When the point defect O_Te in zincblende MgTe is calculated with HSE06, the (0/-) defect level above the top of the valence band is 2.82 eV and the (0/-) defect level below the bottom of the conduction band is 0.51 eV.
We ran HSE06 on trigonal YAlN2 in No. 152 and found that its ion-clamped dielectric constant is 5.34, its minimum optical phonon frequency at q = 0 is 97 1/cm and its maximum phonon frequency ω_max at Γ (with NAC) is 898 1/cm.
We ran r2SCAN on rhombohedral Zr2Co3Zn in No. 166 and found that its real part of the dielectric function at 633 nm is -2.4 and its Im(ε) at 633 nm is 24.
When NaGaMo2O8 in C2/c is calculated with r2SCAN, the effective mass of holes in the b direction is 6.0 m_0, the effective mass of holes at 17° to the bc-plane normal is 8.0 m_0 and the effective mass of holes at 17° to the c-axis is 12 m_0.
We ran r2SCAN on hexagonal Zr4ZnAlN2 in No. 187 and found that its interband imaginary permittivity ε″ at 0.5 eV is 48, its interband imaginary permittivity ε″ at 0.75 eV is 34, its interband imaginary permittivity ε″ at 1 eV is 39, its interband imaginary permittivity ε″ at 1.25 eV is 38, its interband imaginary permittivity ε″ at 1.5 eV is 25 and its interband imaginary permittivity ε″ at 2 eV is 17.
We ran r2SCAN on hexagonal La3Pt2AgIn3 in No. 189 and found that its mean atomic volume is 24.6 Å³ per atom.
We ran r2SCAN with HSE06 band edges on the point defect Va_N in trigonal Hf2(CN2)N2 in No. 164 (2d (1/3, 2/3, z) with z = 0.61) (remark: further charges may be stable) and found that its zero-phonon line (ZPL) for electron capture at q = +2 is 2.05 eV, its Franck–Condon relaxation energy on electron trapping by the +2 charge state is 0.66 eV, its average phonon energy for electron capture in charge state +2 is 49 meV, its lower limit on the Huang–Rhys factor for electron capture by a center of charge +2 is 13.4, its classical electron capture barrier for charge state +2 is 0.73 eV and its luminescence band maximum for radiative capture of an electron by the defect with charge +2 is 1.39 eV.
We ran PBEsol, with HSE06's band energies on beta-GaS and found that its percentage of hole resistivity due to acoustic phonon scattering (rounded to the nearest 5%) is 10 %, its τ_m (holes) is 19 fs, its c-axis hole mobility (tetragonal, trigonal or hexagonal crystal) is 130 cm²/Vs, its hole mobility along the highest-mobility axis (full matrix elements) is 130 cm²/Vs, its absolute value of the Seebeck coefficient S at p = 10¹⁸ cm⁻³ (p-type, same model) is 460 μV K⁻¹ and its hole density-of-states effective mass (HSE06 bands) is 1.20 m_0.
When tetragonal LiPuAsO in No. 129 is calculated with r2SCAN, the N(E_F) including spin-orbit coupling is 0.43 per eV per atom.
We ran r2SCAN on BaTaVO6 in P3 and found that its elastic stiffness C11 is 201 GPa, its elastic stiffness C12 is 98.4 GPa, its elastic stiffness C13 is 50.0 GPa, its elastic stiffness C33 is 99.0 GPa, its elastic stiffness C44 is 32.7 GPa and its elastic stiffness C14 is -4.7 GPa.
When La2O3–SiO2 glass (41.8 mol% La2O3, 58.2 mol% SiO2) is calculated with r2SCAN+rVV10 (remark: a learned potential made the glass; this method failed its lab check; its conductivities tend to be low), the thermal conductivity at 100 K from Allen-Feldman theory is 0.370 W/m·K, the thermal conductivity at 150 K from Allen-Feldman theory is 0.476 W/m·K, the thermal conductivity at 200 K from Allen-Feldman theory is 0.547 W/m·K, the thermal conductivity at 250 K from Allen-Feldman theory is 0.596 W/m·K, the thermal conductivity at 400 K from Allen-Feldman theory is 0.677 W/m·K and the thermal conductivity at 500 K from Allen-Feldman theory is 0.703 W/m·K.
We ran r2SCAN on the neutral point defect Va_As in tetragonal Cu3AsS4 (at the As-rich extreme) and found that its E_f (unrelaxed) is 2.88 eV and its total magnetic moment change ΔM is 0.0 μB.
We ran r2SCAN on amorphous Fe72B14Co14 (remark: a learned potential made the glass) and found that its material density is 7.58 g/cm3.
We ran r2SCAN on tetragonal MgHf in No. 129 and found that its number of 5d electrons per hafnium atom in filled states is 3.2 and its centre of gravity of the occupied Hf 5d states with respect to the Fermi energy is -1.71 eV.
We ran r2SCAN on tetragonal LaNiRhB2C in No. 119 and found that its CIE L* is 76, its CIE a* is 0.00, its b* is -2 and its C* is 2.
When triclinic C18H14N4O2S in No. 2 is calculated with r2SCAN+SOC, the spin splitting of the valence band is 0.00 meV, the α (VB spin splitting) is 0.00 eV Å, the conduction-band spin splitting is 0.00 meV and the conduction band spin splitting parameter α_c is 0.00 eV Å.
We ran r2SCAN+rVV10 on rhombohedral Bi2Sb2Te3 in No. 166 and found that its formation energy from the elements is -0.10 eV atom⁻¹.
When Rb4I3BrF4 in Amm2 (+1.5% uniaxial strain along [001]) is calculated with r2SCAN, the unit cell dimension a is 5.825 Å, the unit-cell parameter b is 5.822 Å, the c lattice constant is 21.09 Å, the D_calc is 4.080 g/cm3, the mean nearest-neighbour (NN) spacing is 2.657 Å and the shortest F–X distance (X in the first shell) is 2.471 Å.
When monoclinic Tl2Pb2USe6 in No. 12 is calculated with r2SCAN shifted to the HSE06 gap+SOC, the refractive index in the long-wavelength limit is 3.02, the ion-clamped dielectric constant is 9.09, the refractive index at a wavelength of 589 nm is 3.58, the Δn(λ → ∞) is 0.276, the birefringence at 589 nm is 0.505 and the photon energy hν at the 1 per micron onset of direct absorption is 1.75 eV.
We ran HSE06 on Zr2CoRh in P4/mmm and found that its minimum optical phonon frequency ω_min at the Γ point (imaginary modes negative) is 106.5 1/cm.
We ran r2SCAN on orthorhombic Sc4AsS3 in No. 65 and found that its elastic stiffness C11 is 177 GPa, its elastic stiffness C12 is 33.4 GPa, its elastic stiffness C13 is 90.9 GPa, its elastic stiffness C22 is 238 GPa, its elastic stiffness C23 is 33.1 GPa and its elastic stiffness C33 is 177 GPa.
When the point defect Lu_i in triclinic Lu4Hf3O12 in No. 2 (growth conditions giving the lowest defect formation energy) is calculated with r2SCAN with HSE06 band edges (remark: further charges may be stable), the formation energy for E_F in the middle of the band gap is 1.40 eV.
We ran DD-RSH-CAM on the point defect Li_Zn in monoclinic Zn3TeSe2 in No. 9 (at (0.02, 0.24, 0.5), Wyckoff 4a) and found that its (0/-) defect level above the top of the valence band is 0.06 eV and its (0/-) defect level below the bottom of the conduction band is 2.75 eV.
We ran r2SCAN on cubic Co21In2B6 (111) in No. 225 and found that its surface energy γ is 2.07 J/m^2.
We ran HSE06 on tetragonal PbO2 in No. 87 (-1.5% axial strain in the [110] direction) and found that its minimum optical phonon frequency ω_min at the Γ point (imaginary modes negative) is 49.72 1/cm.
When tetragonal Ti2VRh in No. 123 is calculated with r2SCAN, the reflectance at 450 nm is 46 %, the reflectance at 550 nm is 53 %, the reflectance at 633 nm is 58 % and the reflectance at 650 nm is 59 %.
We ran MACE-MPA-0 (machine-learned potential) on monoclinic Cd4Se3O in No. 8 and found that its arithmetic mean of the Voigt and Reuss shear moduli is 12.01 GPa, its Hill-averaged Young's modulus is 33.17 GPa, its maximum phonon frequency at Γ (simulation cell) is 356.4 1/cm, its mixing energy relative to CdSe and CdO in the P63mc structure is 73.52 meV/atom, its VRH Poisson's ratio is 0.382 and its aggregate compressional wave velocity V_P is 3.349 km/s.
When cubic HfTiIrPd in No. 216 is calculated with r2SCAN, the formation energy from the elements is -0.76 eV atom⁻¹.
When YWN3 in Ama2 is calculated with r2SCAN, the frequency of the most intense Raman mode is 109 1/cm, the strongest Raman peak area as % of total spectral area is 19, the differential Raman cross section per unit volume of the strongest line is 990 ×10⁻⁹ per cm per sr, the Raman efficiency (total) is 5300 ×10⁻⁹ per cm per sr and the ⟨ε_∞⟩ is 6.74.
When monoclinic LiFeAs2O7 in No. 5 is calculated with r2SCAN+U, the lattice vibrational free energy at 50 K is 75 meV/atom, the lattice vibrational free energy at 100 K is 73 meV/atom, the lattice vibrational free energy at 200 K is 64 meV/atom, the lattice vibrational free energy at 298 K is 48 meV/atom, the lattice vibrational free energy at 600 K is -36 meV/atom and the lattice vibrational free energy at 1000 K is -201 meV/atom.
We ran r2SCAN on trigonal Pr2H2SeS in No. 164 and found that its energy separation ΔE to the next valence band is 0.21 eV.
When calcite CaCO3 in R-3c is calculated with HSE06, the formation energy from the elements is -2.35 eV atom⁻¹. Experiment gives it a formation enthalpy of -1207 kJ/mol, or -2.502 eV/atom (trigonal).